First-principles data

| crystal | space group | system | method | result |
|---|---|---|---|---|
| Rh2O3(II)-type Fe<sub>2</sub>O<sub>3</sub> | - | - | r2SCAN+U | percent expansion of the a axis for 1% volume expansion 0.34; percent change in lattice parameter b per 1% change in volume 0.31; linear strain along c (%) per 1% increase in volume 0.35 |
| hexagonal Sr<sub>3</sub>GaN<sub>3</sub> (10-11) surface | No. 176 | top layer Sr, then N | r2SCAN meta-GGA | mean of the two principal surface stresses (tension positive) -0.8 N/m |